Calculations on W substituting for Sn in rock-salt SnSe (space group Fm-3m) (1 in 16) with HSE12s (remark: doubtful: the moment doesn't fit the electron count, so bands are partly filled on this k-mesh) yield a calculated energy gap between occupied and unoccupied states of 0.000 eV, a total spin moment per cell of 3 Bohr magnetons and a maximum site-projected spin moment of 2.210 Bohr magnetons.
With vdW-DF3-opt1, we obtain for Ta<sub>3</sub>Al<sub>2</sub>C (space group P4<sub>1</sub>32, No. 213) a calculated energy gap between occupied and unoccupied states of 0.000 eV.